Computed values

| crystal | method | remark | energy relative to the P63/mmc structure [meV/atom] |
|---|---|---|---|
| 1T-NbS2 | HISS | doubtful: it includes the strain energy of another functional's geometry | 30.01 |